DFT results

SrHSeBr (C2/m)
functional: optB86b-vdW
total magnetization: 0.00 μB per formula unit

IrPS (P2₁3)
functional: r2SCAN+rVV10
total magnetization: 0.00 μB per formula unit

Mn3Pd (Pm-3m)
functional: DFT (PBEsol)
total magnetization: 1.44 μB per formula unit

GdPd (Cmcm)
functional: DFT (PBE)
remark: in its own antiferromagnetic order
total magnetization: 0.00 μB per formula unit

CrCo2Al (Fm-3m)
functional: DFT (PBEsol)
total magnetization: 3.0 μB per formula unit

Ca₃CrGaO₆ (R3̄c)
functional: PBE+U
total magnetization: 0.00 μB per formula unit

MnF₂ (Pnma)
functional: r2SCAN+U
total magnetization: 0.00 μB per formula unit

AuMn₂TiO₄ (Pmmm)
functional: LDA (VWN)
remark: another spin order may be lower
total magnetization: 9.32 μB per formula unit

Li₄Ni(PO₄)₂ (P2₁/c)
functional: r2SCAN+U
remark: the magnetic order is undecided
total magnetization: 0.00 μB per formula unit

Ce₂At₃Br₃ (P6̄)
functional: r2SCAN+rVV10
total magnetization: 0.00 μB per formula unit

NaCoF₆ (R3̄)
functional: r2SCAN+rVV10
remark: another spin order may be lower
total magnetization: 2.0 μB per formula unit

NaCaNpBr₆ (P3̄1c)
functional: r2SCAN+rVV10
total magnetization: 4.00 μB per formula unit